Computed values

Compound, Space group, System, Theory, Result
intermetallic NiPt7Cu4, "P-3m1, trigonal", -, DFT (r2SCAN), energy above hull 23 meV/atom; cohesive energy 5.14 eV/atom; states at Fermi level 0.60 per eV per atom; unenhanced Sommerfeld coefficient 17.0 mJ/(mol K²); density 16.73 g/cm³; formation energy with spin-orbit coupling -0.131 eV/atom
intermetallic Co2Pd2Ni, "I4mm, tetragonal", -, PBEsol+DMFT, electronic heat capacity coefficient γ 109.05 mJ/(mol K²)
MnLaSbO6, "P312, trigonal", -, "a learned potential, harmonic, at constant volume, without any electrons' part, on a structure that the potential relaxed and DFT didn't", harmonic heat capacity at 298 K by a learned potential 163.8 J/(mol K)
intermetallic NbGa, "Cmcm, orthorhombic", -, PBEsol+DMFT, electronic heat capacity coefficient γ 1.290 mJ/(mol K²)
intermetallic Mg6RhAg2(0001), "P-3m1, trigonal", 8.7 Å film, PBEsol+DMFT, electronic heat capacity coefficient γ 7.092 mJ/(mol K²)
MnSO4·H2O, C2/c, -, r2SCAN+U, isochoric heat capacity (50 K) 26.1 J/(mol K); isochoric heat capacity (100 K) 60.3 J/(mol K); isochoric heat capacity (200 K) 102.6 J/(mol K); isochoric heat capacity (298 K) 129.6 J/(mol K); isochoric heat capacity (600 K) 174.6 J/(mol K); isochoric heat capacity (1000 K) 196.2 J/(mol K)
intermetallic Sr3Ga2Al4, "C2/m, monoclinic", -, DFT (r2SCAN), energy above hull 51 meV/atom; cohesive energy 3.18 eV/atom; states at Fermi level 0.34 per eV per atom; unenhanced Sommerfeld coefficient 7.29 mJ/(mol K²); density 3.67 g/cm³
SnSr3OS4, "I-43m, cubic", -, "PET-MAD, harmonic, at constant volume, on a structure that the potential relaxed and DFT didn't", harmonic heat capacity at 298 K by a learned potential 202.5 J/(mol K)
Ba3YRh2O9, P-3m1, -, DFT (r2SCAN), energy above hull 11 meV/atom; cohesive energy 5.43 eV/atom; states at Fermi level 0.32 per eV per atom; unenhanced Sommerfeld coefficient 11.4 mJ/(mol K²); density 6.78 g/cm³
V4CP2, "P-62m, hexagonal", -, DFT (r2SCAN), energy above hull 0.0 meV/atom; cohesive energy 5.58 eV/atom; states at Fermi level 0.69 per eV per atom; unenhanced Sommerfeld coefficient 11.34 mJ/(mol K²); density 5.63 g/cm³
CaMgGeO4, Pnma, -, DFT (r2SCAN), isochoric heat capacity (50 K) 13.3 J/(mol K); isochoric heat capacity (100 K) 47.6 J/(mol K); isochoric heat capacity (200 K) 102.2 J/(mol K); isochoric heat capacity (298 K) 130.2 J/(mol K); isochoric heat capacity (600 K) 160.3 J/(mol K); isochoric heat capacity (1000 K) 169.4 J/(mol K)
Sc6C2NSe3, "C2/m, monoclinic", -, DFT (r2SCAN), energy above hull 22 meV/atom; cohesive energy 5.89 eV/atom; states at Fermi level 0.22 per eV per atom; unenhanced Sommerfeld coefficient 6.4 mJ/(mol K²); density 4.72 g/cm³